Simulation summary

the Boltzmann equation for a metal (on r2SCAN's electron-phonon coupling, with PBEsol's spin-orbit correction) predicts that Ta4CN3 (space group No. 187) (spin-orbit: if heavy) has a phonon-limited resistivity at 300 K of 25.46 μΩ cm, a phonon-limited resistivity at 300 K along the best direction in r2SCAN, with any correction for spin-orbit coupling of 20.55 μΩ cm, a ratio of the highest to the lowest resistivity by direction in r2SCAN, with any correction for spin-orbit coupling of 2.37, a mean free path of electrons at 300 K in r2SCAN, with any correction for spin-orbit coupling of 6.1 nm, a Drude lifetime of the electrons at 300 K in r2SCAN, with any correction for spin-orbit coupling of 13.3 fs and a resistivity at 300 K of a square wire 8 nm wide in r2SCAN, with any correction for spin-orbit coupling of 31.8 μΩ cm.